Calculated properties

We ran r2SCAN on Heusler Ni₂LiGe (remark: the magnetic order is undecided) and found that its largest local moment is 0.12 μB, its magnetic polarization J is 0.06 T, its abs(P(EF)) is 24 % and its FM stabilisation energy against the most favourable competing order is 0.0 meV per magnetic atom.
We ran r2SCAN on Co₅LiS₈ [F-43m] and found that its largest local moment is 1.95 μB, its magnetic polarization J is 0.11 T, its abs(P(EF)) is 85 % and its FM stabilisation energy against the most favourable competing order is 32 meV per magnetic atom.
We ran r²SCAN+U on Mo₂AlMnCoLi₃O₈ [C222] and found that its largest local moment is 4.16 μB, its magnetic polarization J is 0.00 T and its FM stabilisation energy against the most favourable competing order is -135 meV per magnetic atom.
We ran r2SCAN on Bi7V8ReO32 [P1] (remark: the magnetic order is undecided) and found that its largest local moment is 1.16 μB, its magnetic polarization J is 0.07 T and its FM stabilisation energy against the most favourable competing order is 0.0 meV per magnetic atom.
When PtZn₁₅O₁₆ [Cm] is calculated with r2SCAN, the largest local moment is 0.95 μB and the magnetic polarization J is 0.06 T.
We ran r²SCAN+U on MnHgCu₃SbO₆ [C2] and found that its largest local moment is 4.28 μB, its magnetic polarization J is 0.00 T and its FM stabilisation energy against the most favourable competing order is -1 meV per magnetic atom.
We ran r²SCAN+U+rVV10 on Co₂Sb₂O₅ [C2/m] and found that its largest local moment is 2.50 μB, its magnetic polarization J is 0.00 T and its FM stabilisation energy against the most favourable competing order is -25 meV per magnetic atom.
We ran HSE06 on RhPd₅Ca₆F₂₄ [P-1] and found that its largest local moment is 0.51 μB, its magnetic polarization J is 0.00 T and its FM stabilisation energy against the most favourable competing order is -113 meV per magnetic atom.